{"formula": "ZrPdSi", "sg": "Pnma", "xc": "r2SCAN", "cell volume [Å³]": 197.0, "number of atoms in the cell": 12}
{"formula": "aluminum monoselenide", "sg": "Pnnm", "xc": "r2SCAN", "cell volume (Z = 4) [Å³]": 213.4}
{"formula": "K2NaAlAs2", "sg": "Ibam", "xc": "PBE", "cell volume (24 atoms) [Å³]": 671.3}
{"formula": "Ba₂Sr₂Tl", "sg": "I4/mmm", "xc": "r2SCAN", "cell volume (10 atoms) [Å³]": 516.6}
{"formula": "defect chalcopyrite zinc gallium selenide", "xc": "HSE06", "cell volume (Z = 2) [Å³]": 343.0}
{"formula": "copper(I) tetrabromoaluminate", "sg": "Cmmm", "xc": "PBE+D3(BJ)", "cell volume (Z = 2) [Å³]": 295.3}
{"formula": "PbZrTi₂O₇", "sg": "P2₁/m", "xc": "HSE06", "cell volume (Z = 2) [Å³]": 284.7}
{"formula": "A15 Zr₃Sn", "xc": "PET-OMat-S (machine-learned potential)", "cell volume (Z = 2) [Å³]": 179.4}
{"formula": "VReCl₆", "sg": "P3̄1m", "xc": "r2SCAN+U", "cell volume (Z = 1) [Å³]": 220.4, "volume per atom [Å³]": 27.55}
{"formula": "NaH₂I", "sg": "Pmmn", "xc": "r2SCAN+rVV10", "cell volume (8 atoms) [Å³]": 193.3}
{"formula": "Ta3PtB4", "sg": "Pmmm", "xc": "r2SCAN", "cell volume (Z = 1) [Å³]": 87.85}
{"formula": "La4AuGe", "sg": "Pnma", "xc": "r2SCAN", "cell volume (Z = 4) [Å³]": 728.9, "volume per atom [Å³]": 30.37}
{"formula": "AuCu₂", "sg": "I4/mmm", "xc": "EAM (force field)", "cell volume (6 atoms) [Å³]": 80.70}
{"formula": "KSbSe₂", "sg": "P1̄", "xc": "optB88-vdW", "cell volume [Å³]": 494.4, "number of atoms in the cell": 16}
{"formula": "HfTa₂Nb₂N₅", "sg": "Amm2", "xc": "PET-OMat-S (machine-learned potential)", "cell volume (Z = 4) [Å³]": 444.3}
{"formula": "Li₂ScAl", "sg": "Fm3̄m", "xc": "PBE", "cell volume [Å³]": 270.4, "number of formula units Z": 4, "volume per atom [Å³]": 16.90}
{"formula": "NbWS₄", "sg": "Pm", "xc": "PBE+D3(BJ)", "cell volume (6 atoms) [Å³]": 106.8}
{"formula": "PtNi₂Al", "sg": "I4̄m2", "xc": "rMS-RPBEl", "cell volume [Å³]": 99.18, "number of formula units Z": 2}
{"formula": "ScHf₂TaCo₄Sb₄", "sg": "P4̄2m", "xc": "r2SCAN", "cell volume [Å³]": 216.1, "number of formula units Z": 1, "volume per atom [Å³]": 18.01}
{"formula": "KNa₂YCl₆", "sg": "R3", "xc": "HSE06", "cell volume (hexagonal axes, 30 atoms) [Å³]": 864.5}
{"formula": "Sc₄ON₃", "sg": "Pm3̄m", "xc": "r2SCAN", "cell volume (Z = 1) [Å³]": 89.76}
{"formula": "InAl₃SbAs₃", "sg": "P1", "xc": "PBEsol", "cell volume [Å³]": 409.1, "number of formula units Z": 2}
{"formula": "MnFe6PtN2", "sg": "P4/mmm", "xc": "PBE", "cell volume [Å³]": 112.6, "number of atoms in the cell": 10, "volume per atom [Å³]": 11.26}
{"formula": "SiHF3", "sg": "P21/c", "xc": "r2SCAN+D4", "cell volume [Å³]": 284.4, "number of formula units Z": 4, "volume per atom [Å³]": 14.22}
{"formula": "δ-hafnium nitride", "xc": "PBEsol", "remark": "doubtful: two programs disagree under PBEsol", "cell volume [Å³]": 91.54, "number of atoms in the cell": 8}
{"formula": "fluorite-type purple plague", "xc": "PBE", "cell volume (12 atoms) [Å³]": 223.4}
{"formula": "PbCuScS₃", "sg": "Cmcm", "xc": "r2SCAN+rVV10", "cell volume (24 atoms) [Å³]": 471.6}
{"formula": "Th₂N₂Se", "sg": "P3̄m1", "xc": "LDA+SOC", "cell volume [Å³]": 96.65, "number of formula units Z": 1, "volume per atom [Å³]": 19.33}
{"formula": "MgSc3O", "sg": "Cmmm", "xc": "r2SCAN", "cell volume [Å³]": 366.8, "number of formula units Z": 4, "volume per atom [Å³]": 18.34}
{"formula": "Ag₃In₃Sn₂", "sg": "Pm", "xc": "MACE-MPA-0 (machine-learned potential)", "cell volume (8 atoms) [Å³]": 195.2}
{"formula": "Cd₂Al₂SiGeN₆", "sg": "P1", "xc": "r2SCAN", "cell volume [Å³]": 140.7, "number of atoms in the cell": 12}
{"formula": "Mg₂Sc₃Cu", "sg": "P4/mmm", "xc": "SevenNet-l3i5 (machine-learned potential)", "cell volume (Z = 1) [Å³]": 128.1, "volume per atom [Å³]": 21.34}